Computed values

MoNi (space group P4/nmm, #129), on the lattice of TaNi / r2SCAN+rVV10 / electronic density of states near the Fermi level (within about 0.2 eV) 1.367 states/eV per atom / mean Fermi speed 2.118 10⁵ m/s